Simulation summary

Crystal	Functional	Remark	Result
bilayer of CaHBr	r2SCAN+rVV10	this method failed a lab check: normal stiffness	normal interface stiffness (Knn) 34.0 GPa/nm
bilayer Ta2PdTe6	r2SCAN+rVV10	-	normal interface stiffness (Knn) 52.9 GPa/nm; interlayer shear stiffness 21.4 GPa/nm; van der Waals gap (nucleus to nucleus) 2.61 Å
bilayer of TaPtTe₅	r2SCAN+rVV10	-	normal interface stiffness (Knn) 51.7 GPa/nm; interlayer shear stiffness 10.0 GPa/nm; van der Waals gap (nucleus to nucleus) 2.361 Å
bilayer of CrCuP₂Se₆	r2SCAN+rVV10	-	normal interface stiffness (Knn) 49.6 GPa/nm; interlayer shear stiffness 11.1 GPa/nm; van der Waals gap (nucleus to nucleus) 3.40 Å